Formula  Symmetry  Functional  Volume [Å³ per atom]
BiIn<sub>2</sub>SbSe<sub>4</sub>  P2/m  DFT (PBEsol)  26.7